{"formula": "In5 Te6", "sg": "C2/m, #12", "case": "neutral missing Te atom (V_{Te}) (site 2 of 2), 33-atom cell, In-rich", "xc": "hybrid DFT (HSE06)", "remark": "doubtful: it includes the strain energy of another functional's geometry", "formation enthalpy [eV]": 0.8}